DFT results

Calculations on C15 ZrCo2 (Fd-3m, cubic) (+0.8% strain applied along the [001] axis) with DFT (PBEsol) yield a density of states within about 0.2 eV of the Fermi level of 1.240 states/eV per atom, a Drude plasma energy (mean over directions) of 3.864 eV, a Drude plasma energy (in the basal plane) of 3.856 eV, a Drude plasma energy (along c) of 3.879 eV, a resistivity times mean free path, ρλ (mean over directions) of 8.323 10⁻¹⁶ Ω m² and a resistivity times mean free path, ρλ (in the basal plane) of 8.365 10⁻¹⁶ Ω m².

With HSE06 hybrid DFT, we obtain for a substitutional N impurity at the Te site in MgCd4Te5 (R3m, rhombohedral) (site 3a: 0 0 0.35) a transition level above valence band (0/-1) of 0.09 eV and a transition level below conduction band (0/-1) of 1.69 eV.